First-principles data

C3N6Pu2 (space group C2/m, #12) | DFT-r2SCAN | rms displacement of N along the a axis at 298 K 0.113 Å | r.m.s. amplitude of vibration of nitrogen parallel to the b axis at 298 K 0.120 Å | r.m.s. amplitude of thermal vibration of N along the c-axis at T = 298 K 0.079 Å
BiGd3O7 (space group Cmcm, #63) | DFT-r2SCAN | rms displacement of O along the a axis at 298 K 0.092 Å | r.m.s. amplitude of vibration of oxygen parallel to the b axis at 298 K 0.085 Å | r.m.s. amplitude of thermal vibration of O along the c-axis at T = 298 K 0.082 Å
AgO4Te (space group P21/c, #14) | DFT-r2SCAN | rms displacement of O along the a axis at 298 K 0.084 Å | r.m.s. amplitude of vibration of oxygen parallel to the b axis at 298 K 0.083 Å | r.m.s. amplitude of thermal vibration of O along the c-axis at T = 298 K 0.078 Å
O4TaV (space group I41md, #109) | r2SCAN+U | r.m.s. amplitude of thermal vibration of Ta along the c-axis at T = 298 K 0.056 Å | root-mean-square displacement of tantalum perpendicular to the c axis at 298 K 0.067 Å | r.m.s. amplitude of thermal vibration of V along the c-axis at T = 298 K 0.055 Å | root-mean-square displacement of vanadium perpendicular to the c axis at 298 K 0.066 Å | r.m.s. amplitude of thermal vibration of O along the c-axis at T = 298 K 0.069 Å | root-mean-square displacement of oxygen perpendicular to the c axis at 298 K 0.078 Å